hybrid DFT (HSE06) gives Cu in an interstitial position in amorphous GeO2 (average over sites) (remark: this method failed its lab check; a learned potential made the glass) a (-1/+1) CTL above the VBM of 4.31 eV and a (-1/+1) CTL below the CBM of 0.91 eV.
r2SCAN with HSE06 band edges gives Sc on Mo's site in Sc2Mo3O12 in Pbcn (site 8d at 0.14 0.4 0.38) a (-3/-2) CTL above the VBM of 3.34 eV and a (-3/-2) CTL below the CBM of 1.80 eV.
r2SCAN+rVV10 with HSE06 band edges gives Cd-site Ho in Cd4TeSe3 in #160 (on the 3a site, fractional coordinates 0, 0, 0.49) (remark: 4f levels left out) a (0/+1) CTL above the VBM of 0.90 eV and a donor ionization energy (0/+1) of 0.02 eV.
r2SCAN with HSE06 band edges predicts that interstitial Si in Ca2SiS4 in #62 has an acceptor ionization energy (-1/0) of 2.85 eV, a (-1/0) CTL below the CBM of 1.40 eV, a (-2/-1) CTL above the VBM of 3.60 eV and a (-2/-1) CTL below the CBM of 0.65 eV.
r2SCAN with HSE06 band edges gives N on O's site in tetragonal SrTiO3 in I4/mcm (site 4a at 0 0 0.25) (remark: By its imaginary polar vibration the perfect crystal would distort at 0 K, and these numbers are for the undistorted form) a (+2/+3) CTL above the VBM of 1.11 eV and a (+2/+3) CTL below the CBM of 2.27 eV.
DD-RSH-CAM predicts that Hg on Mg's site in Mg2HgS3 in Fdd2 (site 16b at 0.0 0.17 0.5) has a (0/+2) CTL above the VBM of 0.65 eV and a (0/+2) CTL below the CBM of 2.84 eV.
DD-RSH-CAM gives C-site B in AlScCO in #186 a (0/+1) CTL above the VBM of 0.46 eV, a donor ionization energy (0/+1) of 2.03 eV, an acceptor ionization energy (-1/0) of 1.03 eV and a (-1/0) CTL below the CBM of 1.46 eV.
hybrid DFT (HSE06) predicts that Cu-site Mg in sulvanite VCu3S4 in #215 has a (0/+1) CTL above the VBM of 0.74 eV, a donor ionization energy (0/+1) of 1.30 eV, an acceptor ionization energy (-1/0) of 1.17 eV and a (-1/0) CTL below the CBM of 0.86 eV.